compound	symmetry	theory	result
Y3Si2	P4/mbm	LDA	K0 85 GPa
LaTh4N5	I4/m	r2SCAN	magnetization M 0.00 μ_B/atom
Rh2InAs	P21	r2SCAN+rVV10	modulus of elasticity in shear 46 GPa; Young's modulus 124 GPa
Ti3Mn2Ga	P4/mmm	r2SCAN	DOS(EF) 0.45 per eV per atom